First-principles data

With BLYP, we obtain for high-cristobalite AlPO4 a unit cell volume (24 atoms) of 436.9 Å³.
Calculations on Cu2ZnSnS3Se (space group P1) with PET-MAD-S 1.6 (machine-learned potential) yield a unit cell volume of 165.1 Å³ and a number of atoms in the cell of 8.
With PET-OMAD-S (machine-learned potential), we obtain for Be (space group P6_3/mmc) a unit cell volume of 15.64 Å³, a number of atoms in the cell of 2 and a volume per atom of 7.821 Å³.
Calculations on K4Np3VS8 (space group R-3m) with r2SCAN+rVV10 yield a unit cell volume (hexagonal axes) of 1212 Å³ and a number of atoms in the cell of 48.
Calculations on CeW2B6 (space group Immm) with r2SCAN yield a unit cell volume of 188.3 Å³ and a number of atoms in the cell of 18.
Calculations on Mg2ZnP2 (space group P3m1) with LAK yield a unit cell volume of 98.25 Å³ and a number of atoms in the cell of 5.
With PBEsol, we obtain for HgAlO2 (space group R-3m) a unit cell volume (hexagonal axes, Z = 3) of 138.8 Å³.
With optB88-vdW, we obtain for Co2AlSi (space group P4/mmm) a unit cell volume of 44.42 Å³, a number of formula units Z of 1 and a volume per atom of 11.10 Å³.
Calculations on TlFe(CO3)(SeO3) (space group R3) with r2SCAN+U+rVV10 yield a unit cell volume (hexagonal axes) of 445.5 Å³, a number of formula units Z of 3 and a volume per atom of 14.85 Å³.
Calculations on RhAuSn4 (space group P4/mmm) with r2SCAN yield a unit cell volume of 138.8 Å³, a number of atoms in the cell of 6 and a volume per atom of 23.14 Å³.
With PBEsol, we obtain for Ni2PCl (space group P3m1) a unit cell volume of 58.79 Å³, a number of formula units Z of 1 and a volume per atom of 14.70 Å³.
With r2SCAN+SOC, we obtain for CaPtAl3 (space group Fmm2) a unit cell volume (20 atoms) of 391.9 Å³.